[PET-OMat-S (machine-learned potential)] OsAlCl₆ in R3̄m, same cell size and shape as OsTlCl₆: Γ-point frequency of the computational cell's topmost phonon branch = 383.2 cm^-1
[PET-OMat-S (machine-learned potential)] TiNb₅Co₄Ni₂ in Imm2: Γ-point frequency of the computational cell's topmost phonon branch = 292.6 cm^-1
[r2SCAN] MgCd₂Se₃ in Cc: Γ-point frequency of the computational cell's topmost phonon branch = 286.1 cm^-1, mixing enthalpy with respect to F4̄3m CdSe and F4̄3m MgSe = 1.206 meV per atom
[r2SCAN] CsRbLi2Br2Cl2 in Amm2: Γ-point frequency of the computational cell's topmost phonon branch = 351.1 cm^-1
[GFN1-xTB (tight binding)] B3PN2 in Cmcm: Γ-point frequency of the computational cell's topmost phonon branch = 1114 cm^-1
[MACE-MPA-0+D3(BJ) (machine-learned potential)] K2OsO2Br4 in I4/mmm: Γ-point frequency of the computational cell's topmost phonon branch = 898.7 cm^-1
[PBEsol] Mg₂OS in I4̄2d: Γ-point frequency of the computational cell's topmost phonon branch = 492.3 cm^-1
[PBEsol] Sb₃GaAlAs₅ in Cm: Γ-point frequency of the computational cell's topmost phonon branch = 254.5 cm^-1
[r2SCAN+D3(BJ)] TiS3 in P21/m: Γ-point frequency of the computational cell's topmost phonon branch = 572.0 cm^-1